Computed values

Q: What does DFT (r2SCAN) give for aluminum titanate (Al₂TiO₅) (Cmc2₁) (remark: signs depend on the cell's orientation)?
A: The purely electronic Pockels coefficient r51 is -0.84 pm/V, the purely electronic Pockels coefficient r33 is -0.26 pm/V, the purely electronic Pockels coefficient r42 is -0.15 pm/V, the purely electronic Pockels coefficient r13 is -0.77 pm/V and the purely electronic Pockels coefficient r23 is -0.14 pm/V.